Calculated properties

At the r²SCAN+rVV10 level, patronite VS4 in C2/c (at 300 K) shows a median group velocity of heat-carrying phonons along the direction of lowest thermal conductivity of 1.3 km s⁻¹ and a median phonon scattering time for heat-carrying modes in the direction of poorest heat conduction of 14 ps.

At the r²SCAN+U+rVV10 level, monoclinic InCrF<sub>4</sub> in C2/m (at 300 K) shows a median group velocity of heat-carrying phonons along the direction of lowest thermal conductivity of 0.95 km s⁻¹ and a median phonon scattering time for heat-carrying modes in the direction of poorest heat conduction of 4.2 ps.

According to DFT (r2SCAN), monoclinic V<sub>5</sub>Se<sub>4</sub> in C2/m (at 600 K) has a median group velocity of heat-carrying phonons along the direction of lowest thermal conductivity of 1.6 km s⁻¹ and a median phonon scattering time for heat-carrying modes in the direction of poorest heat conduction of 8.1 ps.

According to DFT (r2SCAN), RbBe2(BO3)F2 in R32 (at 300 K) has a median group velocity of heat-carrying phonons along the direction of lowest thermal conductivity of 1.5 km s⁻¹ and a median phonon scattering time for heat-carrying modes in the direction of poorest heat conduction of 6.0 ps.

According to r²SCAN+rVV10, rhombohedral MoTeS in R3m (at 300 K) has a median velocity of phonons carrying heat along the best-conducting direction of 2.3 km s⁻¹ and a τ<sub>median</sub> of heat carriers along the axis of largest κ of 34 ps.

According to r²SCAN+rVV10, monoclinic BaSrGaGeN in P2<sub>1</sub>/m (at 600 K) has a median group velocity of heat-carrying phonons along the direction of lowest thermal conductivity of 1.4 km s⁻¹ and a median phonon scattering time for heat-carrying modes in the direction of poorest heat conduction of 9.6 ps.

At the r²SCAN+rVV10 level, YbOBr in P4/nmm (at 300 K) shows a median velocity of phonons carrying heat along the best-conducting direction of 1.8 km s⁻¹ and a τ<sub>median</sub> of heat carriers along the axis of largest κ of 5.9 ps.

At the r²SCAN+rVV10 level, trigonal Mg<sub>2</sub>Ga<sub>2</sub>Se<sub>5</sub> in P-3m1 (at 300 K) shows a median group velocity of heat-carrying phonons along the direction of lowest thermal conductivity of 1.3 km s⁻¹ and a median phonon scattering time for heat-carrying modes in the direction of poorest heat conduction of 53 ps.

According to r²SCAN+rVV10, HfS3 in P21/m (at 300 K) has a median group velocity of heat-carrying phonons along the direction of lowest thermal conductivity of 1.6 km s⁻¹ and a median phonon scattering time for heat-carrying modes in the direction of poorest heat conduction of 94 ps.

According to DFT (r2SCAN), monoclinic FeRh<sub>2</sub>Se<sub>4</sub> in C2/m (at 600 K) has a median velocity of phonons carrying heat along the best-conducting direction of 1.9 km s⁻¹ and a τ<sub>median</sub> of heat carriers along the axis of largest κ of 2.1 ps.

At the r²SCAN+U level, orthorhombic Mn<sub>2</sub>O<sub>3</sub>F in Amm2 (at 600 K) shows a median velocity of phonons carrying heat along the best-conducting direction of 3.7 km s⁻¹ and a τ<sub>median</sub> of heat carriers along the axis of largest κ of 2.4 ps.

According to DFT (r2SCAN), hexagonal CaAs<sub>2</sub>O<sub>6</sub> in P6<sub>3</sub>/mcm (at 300 K) has a median group velocity of heat-carrying phonons along the direction of lowest thermal conductivity of 2.6 km s⁻¹ and a median phonon scattering time for heat-carrying modes in the direction of poorest heat conduction of 15 ps.